DFT results

crystal; space group; functional; worst-axis ρ0λ [×10⁻¹⁶ Ω m²]
MgAg2Au9; P4/mmm; r2SCAN; 11.0